Ba4Cu3Zn (Pmm2)
functional: DFT (r2SCAN)
V_zz at the Zn nucleus: 4.04 ×10²¹ V/m²
quadrupole asymmetry parameter for zinc: 0.77
size of the Zn NMR quadrupolar coupling C_Q: 11.9 MHz
highest ν_NQR(Zn): 3.28 MHz

orthorhombic YAu3 (#59), substitutional copper impurity at the gold site (site 1 of 2), 1 of 24 replaced
functional: hybrid DFT (HSE06)
remark: doubtful: it includes the strain energy of another functional's geometry
substitution energy E_sub: 0.63 eV

monoclinic La6SnTe5 (#12)
functional: r2SCAN+rVV10
elastic tensor component C44: 49.7 GPa
elastic tensor component C55: 49.8 GPa
elastic tensor component C66: 32.4 GPa
elastic tensor component C15: -24.5 GPa
elastic tensor component C25: 24.1 GPa
elastic tensor component C35: 0.0 GPa

trigonal Tl3Mn2SnF9 (#164)
functional: r2SCAN+U
formation energy relative to the convex hull: 59 meV per atom
ρ_calc: 6.66 g cm⁻³
heat of formation with spin-orbit effects included: -2.369 eV per atom